First-principles data

formula & space group & case & theory & remark & result & experiment \\
\hline
Rb3AgPu2O9 & P-3m1 & - & r2SCAN shifted to the HSE06 gap & - & refractive index perpendicular to the c axis at 589 nm 2.76; c-axis refractive index at 589 nm 2.87 & - \\
crystalline Cr/amorphous Al$_{2}$O$_{3}$ & - & - & r2SCAN meta-GGA & a learned potential made the glass; this method failed its lab check & effective gate work function φ$_{m}$,eff 4.060 eV & - \\
CaRh$_{2}$O$_{4}$ & Pnma & temp. 300 K & r2SCAN meta-GGA & - & 50% quantile of the κ$_{L}$-weighted phonon frequency distribution for a 100 nm grain size 124 1/cm; 90% quantile of the κ$_{L}$-weighted phonon frequency distribution for a 100 nm grain size 264 1/cm & - \\
Y$_{2}$ScZr$_{3}$N$_{6}$ & C2/m & neutral nitrogen self-interstitial (N$_{i}$), 36-atom cell, μ$_{i}$ = μ$_{i}$(pure element) & HSE06 hybrid DFT & doubtful: it includes the strain energy of another functional's geometry & formation energy E$_{f}$ 2.70 eV & - \\
high-pressure δ-vanadium pentoxide & - & - & r2SCAN meta-GGA & - & calculated largest E$_{g}$ near the Fermi energy 1.637 eV; calculated electronic gap between occupied and empty levels 1.637 eV & V2O5 (Pmmn): band gap = 2.34 eV \\
Au(001) on a Zr-terminated SrZrO$_{3}$(101) substrate & - & - & r2SCAN+rVV10 & this method failed a lab check: a work of adhesion's change between two substrates & W$_{sep}$ 1.19 J/m2; work of adhesion (lesser of the work of separation and twice the metal surface energy) 1.19 J/m2; wetting angle 98 deg & - \\
Ag2ZnSnTeS3 & Cm & holes & HSE06+SOC & - & (S²σ/τ)_max at room temperature 21 ×10¹⁰ W/(m K² s); (S²σ/τ)_max at T = 600 K 41 ×10¹⁰ W/(m K² s); (S²σ/τ)_max at T = 900 K 53 ×10¹⁰ W/(m K² s) & - \\
Zr$_{2}$PdPtCu$_{2}$In$_{2}$ & P$\bar{4}$m2 & - & r2SCAN meta-GGA & - & σ$_{abs}$/V for a small spherical nanoparticle in water at λ = 400–700 nm 14 μm²/μm³; σ$_{abs}$/V for a small spherical nanoparticle in water at λ = 700–1350 nm 4.7 μm²/μm³ & - \\
AgCuAl4 & R-3m & - & DFT (PBEsol) & - & bulk resistivity at room temperature 5.7 micro-ohm cm & - \\
CaGd$_{4}$O$_{7}$ & P$\bar{1}$ & - & r2SCAN meta-GGA & - & dE_g/dP 16.3 meV/GPa; calculated V(dE_g/dV) -2.11 eV; calculated logarithmic volume derivative of the minimum direct bandgap -1.88 eV; d(log moment)/d(log volume) 0.02; bulk modulus B 130 GPa & - \\
CaLaNi$_{2}$Ge$_{4}$ & Amm2 & - & r2SCAN meta-GGA & - & volume 18.8 Å^3/atom & - \\
Ta$_{2}$WPt & Ama2 & - & TPSS & doubtful: it includes the strain energy of another functional's geometry & ΔE$_{mix}$ vs. Pm$\bar{3}$n W$_{3}$Pt and Pm$\bar{3}$n Ta$_{3}$Pt -5.691 meV per atom & - \\